Calculated properties

MACE-MPA-0 (machine-learned potential) predicts that Rb₄IrCuC₄ (space group P-3m1) has a unit cell volume of 261.3 Å³, a number of formula units Z of 1 and a volume per atom of 26.13 Å³.
HSEsol gives C54-TiSi₂ a unit cell volume of 326.6 Å³ and a number of formula units Z of 8.
DFT-PBEsol gives Sr2TiRuO6 (space group I4/m) a unit cell volume (20 atoms) of 235.7 Å³.
r2SCAN+rVV10 gives K3TaSe4 (space group Pnma) a unit cell volume (Z = 4) of 1020 Å³.
HISS gives Pd₁₀ZnAg (space group C2/m) a unit cell volume of 361.0 Å³, a number of atoms in the cell of 24 and a volume per atom of 15.04 Å³.
DFT-PBEsol gives HfTiB₄ (space group Pmmm) a unit cell volume of 54.59 Å³ and a number of formula units Z of 1.
hybrid DFT (HSE06) gives La₂AuSi (space group Pmmm) a unit cell volume of 104.5 Å³ and a number of atoms in the cell of 4.
hybrid DFT (HSE06) gives La₂N (space group P-3m1) a unit cell volume (Z = 1) of 79.56 Å³.
r2SCAN+rVV10 predicts that TaMoTcTe₆ (space group P1) has a unit cell volume (9 atoms) of 234.7 Å³.
hybrid DFT (HSE06) predicts that orthorhombic Ca₂Si has a unit cell volume of 332.9 Å³ and a number of atoms in the cell of 12.
DFT (r2SCAN) gives HfGa₄C₄ (space group P-3m1) a unit cell volume (Z = 2) of 221.0 Å³.
DFT (r2SCAN) predicts that Mn₄Ru₈SbAs₃ (space group Pm-3m) has a unit cell volume of 221.9 Å³ and a number of formula units Z of 1.